Computed values

When orthorhombic KV4O10 in Cmcm is calculated with BEEF-vdW (remark: in its own antiferromagnetic order), the net magnetic moment per formula unit is 0.00 μB.
When trigonal Pt17SiO36 in P-3m1 is calculated with optB86b-vdW, the net moment per formula unit is 0.00 μB.
When orthorhombic Hf5Ti2B2 in Pmma is calculated with r²SCAN, the net magnetic moment is 0.00 μB/formula unit.
We ran r²SCAN on LaZnGa in P63mc and found that its magnetic moment is 0.00 μB/formula unit.
We ran GGA-PBE on hexagonal Co5Ni2SiGe3 in P-6m2 (remark: another spin order may be lower) and found that its net moment is 2.28 μB/formula unit.
When H4FeO2Cl2 in C2/m is calculated with AM05 (remark: other calculations of this phase find no net moment), the net magnetic moment is 4.00 μB/formula unit.
When Na5GdMo4O16 in I41/a is calculated with r2SCAN+U (remark: the magnetic order is undecided), the magnetic moment is 7.00 μB/formula unit.
We ran GGA-PBE on hexagonal Fe3GaAs in P-6m2 and found that its magnetic moment is 5.61 μB per formula unit.